Simulation summary

SrPd3O4 [Pm-3n] by DFT (r2SCAN) -> cell volume 199.7 Å³, number of atoms in the cell 16, volume per atom 12.48 Å³
Al3AgTi4 [I4/mmm, no. 139] by r2SCAN-L -> volume of the conventional unit cell (16 atoms) 258.4 Å³
In8Te12S3 [C2/c, no. 15] by r2SCAN+rVV10 -> volume of the unit cell 2973 Å³, number of atoms in the cell 92
CsKNiF4 [P4/mmm] by PBE+U -> volume of the conventional unit cell (14 atoms) 248.2 Å³
4H-stannic sulfide by PBE+D3(BJ) -> cell volume 135.4 Å³, number of formula units Z 2, volume per atom 22.57 Å³
Co2RuW [P4/mmm, no. 123] by HSE12s -> conventional cell volume 48.03 Å³, number of atoms in the cell 4
PbAlBHfSe6 [R3, no. 146] by MACE-MPA-0+D3(BJ) (machine-learned potential) -> cell volume (hexagonal axes, Z = 3) 732.5 Å³
RbLa2Ti2NbO10 [P4mm] by DFT (r2SCAN) -> conventional cell volume (16 atoms) 227.0 Å³, volume per atom 14.19 Å³
Ba2SrIn [P4mm] by DFT (PBEsol) -> unit cell volume (4 atoms) 182.1 Å³, volume per atom 45.54 Å³
Cd2Mn2N [Cmmm, no. 65] by DFT (PBE) -> unit cell volume (10 atoms) 155.3 Å³
Au4AlS4 [I-42m] by DFT (r2SCAN) -> unit cell volume (Z = 2) 414.9 Å³
Ga5P3Se3 [Pmm2] by PET-MAD-S 1.6 (machine-learned potential) -> cell volume V (11 atoms) 245.9 Å³